## Tl2SnAs2S6 (space group P-3)
r2SCAN+rVV10 results
energy above the convex hull: 0.0 meV/atom
energy of cohesion: 3.37 eV atom⁻¹
crystal density: 5.22 g/cm3
DFT+SOC formation energy: -0.366 eV atom⁻¹
observed: density 5.24 g/cm³ (erniggliite, X-ray density)

## RaF4 (space group R-3m)
DFT (r2SCAN) results
energy above the convex hull: 0.0 meV/atom
energy of cohesion: 3.48 eV atom⁻¹
crystal density: 6.65 g/cm3
DFT+SOC formation energy: -2.479 eV atom⁻¹

## H3OSbF6 (space group I2_13)
r2SCAN+rVV10 results
energy above the convex hull: 0.0 meV/atom
energy of cohesion: 3.66 eV atom⁻¹
crystal density: 3.44 g/cm3
DFT+SOC formation energy: -2.025 eV atom⁻¹

## BaZn2As2O8 (space group P2_1/c)
DFT (r2SCAN) results
energy above the convex hull: 0.0 meV/atom
energy of cohesion: 4.46 eV atom⁻¹
crystal density: 4.36 g/cm3